Task: estimate the r2SCAN result for ordered MgSe0.75S0.25 (Pm-3m).
Answer: distance to the convex hull 24 meV/atom, E_coh 3.67 eV atom⁻¹ and theoretical density 3.84 g/cc

Task: estimate the SevenNet-0 (machine-learned potential) result for Sc6FeSe2 (P-62m).
Answer: bulk modulus B 75 GPa